Computed values

Crystal  Space group  Theory  Calculated E_gap [eV]
indium hafnium fluoride (In2HfF6)  C2/m  r²SCAN+rVV10  2.68